{"formula": "RhPt2Ge4", "sg": "C2/m, no. 12", "xc": "r2SCAN", "electrons per atom (filled shells, Ge 4p)": 2.6, "band centre from the Fermi level (filled shells, Ge 4p) [eV]": -3.93}